Computed values

Compound & Space group & System & Functional & Remark & Result \\
\hline
Pb2 Pt1 Rh1 Ti2 & #187 & constrained to the Ti$_2$RhPtAl$_2$ lattice & HSE06 & - & lowest optical phonon at the zone centre (negative if imaginary) 71.32 cm⁻¹ \\
RaLa2PdO5 & P4/mbm & - & r²SCAN & - & field gradient Vzz (Ra) -15.2 ×10²¹ V/m²; field gradient's asymmetry (Ra) 0.00; field gradient Vzz (La) 9.48 ×10²¹ V/m²; field gradient's asymmetry (La) 0.19; quadrupole coupling size (La) 47.2 MHz; highest NQR line (La) 10.1 MHz \\
Cs2 Np1 O6 Sr1 & #225 & - & r²SCAN & - & absorption of a small sphere in water (400 to 700 nm) 7.4 μm²/μm³; absorption of a small sphere in water (700 to 1350 nm) 0.71 μm²/μm³ \\
Al2 Cu1 Mo5 & #115 & neutral Cu vacancy defect ($\mathrm{v_{Cu}}$), 32-atom simulation cell, with respect to the elemental phases & r²SCAN+SOC & doubtful: it includes the strain energy of another functional's geometry & defect formation energy 1.4 eV \\
1T-zirconium ditelluride & #164 & - & r²SCAN+SOC & The undoped crystal's own electrons and holes change the coefficient by 10 μV/K or more up to 10²⁰ per cm³ at 300 K, up to 10²¹ at 600 K and up to 10²¹ at 900 K, and the second set's often at heavier doping and lower temperature too. Those values, of which some even have their sign reversed, hang on the overlap, and on giving electrons and holes the same relaxation time. r2SCAN can close a real gap. HSE06 gives these bands no gap & undoped carriers of each sign (300 K) 4.9e+20 per cm³; undoped carriers of each sign (600 K) 5.4e+20 per cm³; undoped carriers of each sign (900 K) 6.1e+20 per cm³ \\
Ba4 O5 Sr1 & #87 & substitutional vanadium on the Sr site & r²SCAN with HSE06 band edges & further charges may be stable & transition level above valence band (+3/+2) 1.26 eV; transition level below conduction band (+3/+2) 2.23 eV; transition level above valence band (+2/+1) 3.32 eV; transition level below conduction band (+2/+1) 0.17 eV \\
Co1 Ni3 & #221 & constrained to the Ni$_3$Sn lattice & PBEsol & - & lowest optical phonon at the zone centre (negative if imaginary) 140.2 cm⁻¹ \\
Cd4 Hg2 S3 Te3 & #8 & - & Stillinger-Weber (force field) & - & shear modulus (Hill average) 23.16 GPa; Young's modulus (Hill average) 60.37 GPa; Poisson's ratio (Hill average) 0.303; longitudinal speed of sound in a polycrystal 3.600 km/s; transverse speed of sound in a polycrystal 1.914 km/s; elastic Debye temperature 207.0 K \\
C4 Ge1 Pb1 Si4 & #8 & - & HSE06 & - & computed band gap 0.0 eV \\
La4 Pd3 Rh1 & #2 & P1 ordering, 50% unlike pairs & mBEEF & - & density of states within about 0.4 eV of the Fermi level 0.686 states/eV per atom \\
Au4 Sr1 & #139 & - & r²SCAN & elastically unstable & density 13.3 g/cm³ \\
Al1 Ba1 Bi2 Li1 & #119 & - & r²SCAN+rVV10 & - & computed least direct gap 0.28 eV; computed band gap with spin-orbit coupling 0.00 eV \\
Ge4 Pb1 Si3 & #160 & (0001) biaxial strain, ε = -0.75% & rev-vdW-DF2 & - & volume 24 Å³ per atom \\
Al1 Er1 O8 P2 & #119 & constrained to the ErScP$_2$O$_8$ lattice & PBEsol & - & net moment 0.2 μB per atom \\
Pd2 Sb1 Sn1 & #187 & 119Sn Mössbauer spectrum & r²SCAN & - & isomer shift against CaSnO3 or SnO2 (Sn) 1.96 mm/s; quadrupole splitting (Sn) -0.58 mm/s; field gradient Vzz (Sn) 6.99 ×10²¹ V/m²; field gradient's asymmetry (Sn) 0.00 \\
As2 Se1 Zn4 & #63 & - & r²SCAN shifted to the HSE06 gap & - & refractive index at 589 nm (along a) 3.78; refractive index at 589 nm (along b) 4.23; refractive index at 589 nm (along c) 4.18 \\